DFT results

compound; symmetry; system; functional; remark; result
Pnma TiSi(001) on I-42d CdGeAs2(110); -; -; r2SCAN+rVV10 with HSE06 band edges; this method failed a lab check: a barrier's change between two metals on one substrate; "electron barrier height -0.11 eV; hole barrier height 0.56 eV"
RbLi2ScSb2; P-3m1; -; r2SCAN+rVV10; -; splitting of the top two valence bands 0.02 eV
Ca2MgZnBi4; I-4m2; neutral Mg vacancy, Mg-rich; r2SCAN+rVV10; -; energy of formation 1.06 eV
cubic ordered Ga₀.₈₇₅Al₀.₁₂₅As; F4̄3m; -; r2SCAN; -; "powder SHG coefficient 80.0 pm/V; largest second-harmonic generation d coefficient for all-parallel polarisations 109 pm/V; index of refraction (n) 3.335; Miller's delta 0.077 pm/V"
trigonal ordered GaSe₀.₅S₀.₅; P3̄m1; -; r2SCAN+rVV10; -; "B/G 1.61; longitudinal speed of sound 3.73 km s⁻¹; transverse sound velocity 2.17 km s⁻¹; mean sound speed 2.41 km s⁻¹; Debye temperature 252 K; glass limit of κ_lat 0.55 W/m-K"
Nb14RhZn; Cmmm; -; r2SCAN; -; average volume per atom 17.5 Å³ per atom
monoclinic CsRbNaF₃; P2₁/m; -; r2SCAN; -; "electron density-of-states effective mass 0.49 m_e; effective density of states in the conduction band at 300 K 8.7e+18 per cm³; splitting between the lowest and second-lowest conduction bands 0.89 eV; effective mass of holes 6.0 m_e; hole DOS effective mass 6.5 m_e; N_v at 300 K 4.1e+20 per cm³"
V2WO6; P42/mnm; -; r2SCAN+U; -; "rms vibrational amplitude of vanadium along a single axis at T = 298 K 0.062 Å; rms vibrational amplitude of tungsten along a single axis at T = 298 K 0.059 Å; rms vibrational amplitude of oxygen along a single axis at T = 298 K 0.074 Å"
RuAl2; Fddd; Cu substituting for Ru, 1 in 8; r2SCAN; -; substitution energy 3.00 eV
orthorhombic EuTa₂O₆; Pnma; -; r2SCAN; -; "distance to the convex hull 0.0 meV/atom; crystal binding energy relative to isolated atoms 7.19 eV/atom; volumetric mass density 8.67 g/cc; DFT+SOC formation energy -3.282 eV/atom"
rhombohedral MgFe₃Rh₄; R3̄m; -; r2SCAN; -; "plasma frequency 4.22 eV; v_F,rms 5.66 ×10⁵ m/s; resistivity–mean free path product (ρλ) 22.8 ×10⁻¹⁶ Ω m²; minimum plasma frequency 4.20 eV; maximum plasma energy ħω_p 4.26 eV; best-axis ρλ 21.8 ×10⁻¹⁶ Ω m²"
rhombohedral GaCoF₆; R3̄; uniaxial strain ε = +1.5% along [0001]; LDA+U; doubtful: the run may have ended in a false, metastable or unconverged electronic or spin state; computed energy band gap 0.00 eV